Computed values

| Compound | Symmetry | Method | Result |
|---|---|---|---|
| Sr incorporated in a layer of Ga₁₉In₁₇N₃₆ 400 nm thick with a dopant density of 1e17 per cm³ | - | HSE06 multiphonon and radiative capture in SRH statistics | decimal logarithm of the non-radiative Shockley–Read–Hall lifetime -9.23 s |
| Hf1 N4 Zr3 | No. 123 | PBEsol | lowest zone-center optical phonon frequency (negative if imaginary) 122.7 cm-1; ρ_ab (phonon-limited, 300 K) 11.55 micro-ohm cm; ρ_ph(300 K) along c 12.57 micro-ohm cm; total EPC strength λ 0.688; electron mean free path at room temperature 5.973 nm |